Computed values

1. AlGaS$_3$ (space group Cc): WC formation enthalpy -0.87 eV atom⁻¹
2. HfAu$_4$ (space group Fmmm): LDA mean atomic volume 17.3 Å^3/atom